Computed values

Crystal	Symmetry	Case	Functional	Result
Ba2SrCaS4	P2/m	+2.25% uniaxial strain along [100]	PET-OMAD-S (machine-learned potential)	lowest zone-centre optic mode frequency (negative when imaginary) 64.79 cm⁻¹
Ti4RuAg	P4/mmm	-	GGA-PBEsol	lowest zone-centre optic mode frequency (negative when imaginary) 91.32 cm⁻¹; ab-plane electron-phonon resistivity at 300 K 14.26 μΩ·cm; c-axis ρ_e-ph at 300 K 32.62 μΩ·cm; λ_ep 0.194; 300 K electron mean free path 10.31 nm
GaLi2	Cmcm	+2% [010] uniaxial strain	r²SCAN	lowest zone-centre optic mode frequency (negative when imaginary) 77.67 cm⁻¹
AgZn3	Cmmm	using the Cd3Ag cell parameters	LDA	lowest zone-centre optic mode frequency (negative when imaginary) 16.50 cm⁻¹